| Crystal | Space group | Case | Theory | Volume [Å³ per atom] |
|---|---|---|---|---|
| Ba$_{5}$P$_{2}$OSe | P4/mmm | - | r²SCAN | 33.8 |
| Ga$_{2}$TeSe | P$\bar{3}$m1 | P$\bar{3}$m1 ordering, 0% unlike pairs | rev-vdW-DF2 | 27.8 |
| InAg$_{8}$Au$_{2}$Sb | C2/m | at a pressure of 10 GPa | r2SCAN+D3(BJ) | 16.6 |
| SnZn$_{2}$GeN$_{4}$ | I$\bar{4}$ | uniaxial [001] strain of -0.5% | GGA-PBEsol | 12.3 |